Calculations on Li2RbCsTe2 (P4mm, No. 99) with DFT (LDA) yield a volume of the unit cell of 186.8 Å³ and a number of formula units Z of 1.
With DFT-r2SCAN, we obtain for PbIrRbH6 (F-43m, No. 216) a volume of the unit cell (36 atoms) of 488.5 Å³.
Calculations on Nb2PB (P6_3/mmc, No. 194) with DFT-PBEsol yield a volume of the unit cell of 110.5 Å³, a number of atoms in the cell of 8 and a volume per atom of 13.82 Å³.
Calculations on Ge4C (C2/m, No. 12) with PET-OMat-S (machine-learned potential) yield a volume of the unit cell (Z = 4) of 370.6 Å³.